Q: What does LDA give for hexagonal V<sub>2</sub>S<sub>3</sub>Se in P-6m2 (remark: another spin order may be lower)?
A: The magnetic moment is 0.98 μB per formula unit.

Q: What does LDA give for monoclinic Mg<sub>2</sub>Cd<sub>3</sub>Co<sub>3</sub>O<sub>8</sub> in Pm (remark: not the ground state)?
A: The magnetic moment is 8.93 μB per formula unit.

Task: estimate the r2SCAN result for tetragonal VCoRhGe in I-4m2.
Answer: magnetic moment 1.0 μB per formula unit

Task: estimate the r2SCAN result for monoclinic Rh<sub>2</sub>Co<sub>3</sub>Ni in C2/m (remark: another spin order may be lower).
Answer: magnetic moment 8.30 μB per formula unit

Task: estimate the r2SCAN result for L10 NiPt in P4/mmm.
Answer: magnetic moment 1.29 μB per formula unit

Task: estimate the r²SCAN+U result for rhombohedral Mg<sub>4</sub>FeO<sub>5</sub> in R-3m (remark: the magnetic order is undecided).
Answer: magnetic moment 4.0 μB per formula unit

Q: What does r²SCANh give for La17Bi6InO36 in P1?
A: The magnetic moment is 0.00 μB per formula unit.

Task: estimate the revTPSS result for tetragonal NiAu<sub>8</sub> in I4/mmm.
Answer: magnetic moment 0.00 μB per formula unit

Task: estimate the r2SCAN result for hexagonal rubidium peroxide (Rb<sub>2</sub>O<sub>2</sub>) in P6<sub>3</sub>/mmc.
Answer: magnetic moment 0.00 μB per formula unit

Q: What does PBEsol give for HfTiAl in P63/mmc?
A: The magnetic moment is 0.00 μB per formula unit.

Q: What does HSE06 give for tetragonal CaSb<sub>2</sub>O<sub>4</sub> in P4<sub>2</sub>/mbc?
A: The magnetic moment is 0.00 μB per formula unit.

Q: What does r2SCAN give for monoclinic Cu2ZnB2S5 in P21?
A: The magnetic moment is 0.00 μB per formula unit.

Q: What does PBE give for Ba2Be2O3Te in R32?
A: The magnetic moment is 0.00 μB per formula unit.

Q: What does r²SCAN+U give for orthorhombic Nb<sub>2</sub>VO<sub>5</sub> in Cmc2<sub>1</sub>?
A: The magnetic moment is 0.00 μB per formula unit.

Task: estimate the r²SCAN+rVV10 result for orthorhombic Be<sub>3</sub>CuO<sub>4</sub> in Amm2 (remark: another spin order may be lower).
Answer: magnetic moment 1.00 μB per formula unit

Q: What does r2SCAN give for triclinic DyZr<sub>3</sub>N<sub>2</sub> in P-1 (remark: 4f moments left out)?
A: The magnetic moment is 0.00 μB per formula unit.

Q: What does MS0 give for trigonal Rb<sub>2</sub>LiCrI<sub>6</sub> in P-3m1 (remark: other calculations of this phase find no net moment)?
A: The magnetic moment is 3.0 μB per formula unit.

Task: estimate the r2SCAN result for orthorhombic Sc<sub>2</sub>Co<sub>3</sub>Si<sub>4</sub> in Cmce.
Answer: magnetic moment 0.00 μB per formula unit

Task: estimate the rev-vdW-DF2 result for orthorhombic TaWSi<sub>4</sub> in Cmmm.
Answer: magnetic moment 0.00 μB per formula unit

Q: What does r2SCAN give for tetragonal La<sub>2</sub>Cu<sub>2</sub>Sn in P4/mbm?
A: The magnetic moment is 0.00 μB per formula unit.

Task: estimate the r2SCAN result for cubic ScFeGa<sub>3</sub> in Pm-3m (remark: the magnetic order is undecided).
Answer: magnetic moment 0.58 μB per formula unit

Q: What does r²SCAN+U+rVV10 give for tetragonal TiCl<sub>2</sub>F in I4<sub>1</sub>md (remark: the magnetic order is undecided)?
A: The magnetic moment is 1.0 μB per formula unit.

Task: estimate the r2SCAN result for hexagonal LaPt<sub>4</sub>Cd in P6<sub>3</sub>mc.
Answer: magnetic moment 0.00 μB per formula unit

Task: estimate the r2SCAN result for tetragonal silver(I,III) oxide (AgO) in P4<sub>2</sub>/nbc.
Answer: magnetic moment 0.00 μB per formula unit